r2SCAN predicts that ZrRu2Si2 (space group I4/mmm, tetragonal) has an energy above hull of 26 meV/atom, a cohesive energy of 6.36 eV/atom, a states at Fermi level of 0.32 per eV per atom, an unenhanced Sommerfeld coefficient of 3.75 mJ/(mol K²) and a density of 7.48 g/cm³.
r2SCAN predicts that Rh6Al5Si (space group Immm, orthorhombic) has an energy above hull of 45 meV/atom, a cohesive energy of 5.67 eV/atom, a states at Fermi level of 0.33 per eV per atom, an unenhanced Sommerfeld coefficient of 9.4 mJ/(mol K²) and a density of 8.23 g/cm³.